First-principles data

C14H14CoN8O2 in P21/c, No. 14 was studied in r²SCAN+rVV10, where its volume of the conventional unit cell (78 atoms) equals 743.3 Å³.
NiAs-type CoSb in P63/mmc, No. 194 was studied in PET-OMat-S (machine-learned potential), where its volume of the conventional unit cell equals 67.79 Å³ and its number of formula units Z equals 2.